Calculated properties

We ran GGA-PBEsol on CoRuZrSi₂ (space group No. 22) and found that its cell volume per atom is 14.3 Å³ per atom.
We ran r2SCAN shifted to the HSE06 gap with spin–orbit coupling on Rb2YBiSe4 (space group P2/m) and found that its calculated onset–gap separation (E_onset − E_gap) is 0.15 eV, its absorption threshold for vertical transitions at α = 10 μm⁻¹ is 2.43 eV, its absorption coefficient at 589 nm from direct transitions is 1.3 per μm and its ideal PCE at 0.5 μm absorber thickness (direct transitions only) is 19.4 %.
We ran r2SCAN+rVV10 on K₃Na₃PbI₈ (space group No. 166) and found that its Na NQCC (absolute value) is 0.134 MHz, its max. NQR freq. (Na) is 0.070 MHz, its principal component of the electric field gradient at the lead site is 1.31 ×10²¹ V/m² and its (Vxx − Vyy)/Vzz at the Pb site is 0.00.
We ran r2SCAN with HSE06 band edges on a Ca vacancy defect (Vac_{Ca}) in Ba₃CaSi₂ (space group No. 72) (in the growth that favours it most) (remark: further charges may be stable) and found that its formation energy in the +4 charge state with the Fermi level at the valence band maximum is 1.81 eV, its formation energy in the +3 charge state with the Fermi level at the valence band maximum is 1.58 eV, its formation energy in the +2 charge state with the Fermi level at the valence band maximum is 1.69 eV, its formation energy in the +1 charge state with the Fermi level at the valence band maximum is 1.98 eV and its formation energy in the -2 charge state with the Fermi level at the valence band maximum is 2.03 eV.
When AgScTe₂ (space group No. 164) is calculated with HSE06 with spin–orbit coupling, the intrinsic σ/τ along the a axis at 300 K is 0.00013 ×10¹⁸ per Ω m s, the intrinsic σ/τ along the a axis at 600 K is 0.053 ×10¹⁸ per Ω m s, the intrinsic σ/τ along the a axis at 900 K is 0.50 ×10¹⁸ per Ω m s, the undoped electrical conductivity over relaxation time along the c axis at 300 K is 3.5e-05 ×10¹⁸ per Ω m s, the undoped electrical conductivity over relaxation time along the c axis at 600 K is 0.015 ×10¹⁸ per Ω m s and the undoped electrical conductivity over relaxation time along the c axis at 900 K is 0.14 ×10¹⁸ per Ω m s.
We ran r²SCAN on Rb₂PbF₄ (space group No. 55) and found that its cell volume per atom is 21.4 Å³ per atom.
When Ta₈Cr (space group No. 139) is calculated with r²SCAN, the density of states at the Fermi energy including spin-orbit interaction is 1.14 per eV per atom and the cohesive energy including spin-orbit coupling is 7.02 eV per atom.
We ran DD-RSH-CAM on Y on Ca's site in CaY2O4 (space group Cmcm) (remark: further charges may be stable) and found that its (0/+) thermodynamic transition level above the valence band edge is 6.16 eV and its (0/+) thermodynamic transition level below the conduction band edge is 0.02 eV.
When HfCo2Ir (space group P4/mmm) is calculated with r²SCAN, the mean ε2 over 800–2500 nm (interband only, no Drude term) is 31.
When Ag₅HF₄ (space group No. 166) is calculated with BEEF-vdW, the DOS near EF (about ±0.2 eV) is 0.066 states/eV per atom.
When BaMg₂Ga (space group No. 63) is calculated with r²SCAN, the C44 is 14.5 GPa, the C55 is 36.5 GPa and the C66 is 20.6 GPa.
When Ag₇Au₂In₂Sn (space group No. 44) is calculated with r²SCAN, the lightness in the CIE L*a*b* color space is 84, the CIE a* is 4, the colour coordinate b* is 2 and the chroma in the CIE L*a*b* colour space is 5.
We ran HSE on MgSnSe₂ (space group No. 164) and found that its E_form is -0.82 eV per atom.
When NaZnInCl₆ (space group No. 163) is calculated with r2SCAN+rVV10, the barycentre of the filled part of the Cl 3p band referenced to the valence band edge Ev is -1.30 eV.
When Cu2HgSnSSe3 (space group Amm2) is calculated with HSE (remark: doubtful: it includes the strain energy of another functional's geometry), the energy relative to the Cm ordering is 69.41 meV per atom.
When Sc2Ga3N5 (space group Imm2) is calculated with r²SCAN, the E_form is -1.08 eV per atom.
We ran GGA-PBEsol on NbMo₅ (space group No. 12) and found that its bulk elastic modulus is 264 GPa.
When Cr₂PaSe₆ (space group No. 12) is calculated with r2SCAN+rVV10, the density of states at the Fermi energy including spin-orbit interaction is 0.33 per eV per atom.
When a neutral Eu vacancy defect (Vac_{Eu}) in EuPdP (space group No. 194) (Eu-rich) is calculated with r²SCAN, the defect formation energy (no ionic relaxation) is 4.69 eV and the change in total magnetization is -7.2 μB.
When the F self-interstitial (Fᵢ) in Ba₃AlF₉ (space group No. 62) is calculated with r2SCAN with HSE06 band edges, the unpaired electron number in the q = +1 state is 0.00, the unpaired electron number in the q = 0 state is 1 and the unpaired electron number in the q = -1 state is 0.00.
We ran DFT-LDA on Si₇C (space group No. 8) and found that its DOS near EF (about ±0.2 eV) is 0.089 states/eV per atom.
We ran r²SCAN on iridium trioxide (IrO₃) (space group No. 167) and found that its n(Ir 5d) per atom summed over filled states is 6.2, its band center ε_5d − EF of occupied Ir states is -4.94 eV, its n(O 2p) per atom summed over filled states is 4.7 and its band center ε_2p − EF of occupied O states is -3.99 eV.
We ran r²SCAN on LuBiO₃ (space group No. 15) and found that its E_form is -2.54 eV per atom.
When strontium indate (SrIn₂O₄) (space group No. 62) (+1.6% biaxial strain in the (001) plane) is calculated with GGA-PBEsol, the min. optical phonon freq. at Γ (imag. as negative) is 64.57 cm^-1, the one-third of the trace of the high-frequency dielectric tensor is 4.740 and the zero-frequency electronic refractive index (directional average) is 2.177.
When La₂Al₇ (space group No. 164) is calculated with r²SCAN, the D_calc is 4.06 g/cm3, the energy above the lowest-energy combination of other phases is 33 meV per atom, the cohesive energy Ec is 4.06 eV per atom and the DOS at the Fermi level is 0.34 per eV per atom.
We ran r²SCAN on NbNiAs₂ (space group No. 62) and found that its DOS at the Fermi level is 0.38 per eV per atom.
When ScPd2Si2 (space group P4/nmm) is calculated with r²SCAN, the worst-axis ρ0λ is 15.2 ×10⁻¹⁶ Ω m².
We ran r2SCAN+rVV10 on Y₂InSe (space group No. 63) and found that its worst-axis ρ0λ is 34.9 ×10⁻¹⁶ Ω m².
We ran r2SCAN+U and HSE06 on crednerite CuMnO₂ and found that its high-frequency dielectric constant ε∞ is 5.80, its ε0 − ε∞ is 3.74, its refractive index is 2.41, its double refraction is 0.505, its sub-gap reflectivity R is 0.171 and its electronic polarisability is 6.80 Å³ per formula unit.
We ran r²SCAN on BaGeB₂S₆ (space group No. 1) and found that its energy above the hull (EAH) is 0.0 meV per atom, its cohesive energy Ec is 4.53 eV per atom and its D_calc is 3.54 g/cm3.
We ran r²SCAN on La2MnIr3P4 (space group P-4m2) and found that its magnetic moment per atom is 0.00 μB/atom.
We ran r2SCAN with HSE06 band edges on Mg₃Al on top of a-SiO₂ (remark: a learned potential made the glass; doubtful) and found that its φBp is 5.84 eV.